[r2SCAN meta-GGA] MgZnSi2O6 orthopyroxene: me*[100] = 0.44 m_0, electron effective mass along [010] = 0.49 m_0, electron mass parallel to the c-axis = 0.50 m_0
[DFT-LDA] CdI2-type hafnium ditelluride: N(E) within ~0.2 eV of EF = 0.316 states/eV per atom, mean Fermi speed = 5.624 10⁵ m/s
[PET-OMat-S (machine-learned potential)] WVSi3C5 [P3m1, No. 156]: mean atomic volume = 11.2 A^3/atom
[r2SCAN meta-GGA] Hf2PdPt5 [Pbam, No. 55]: mean atomic volume = 16.0 A^3/atom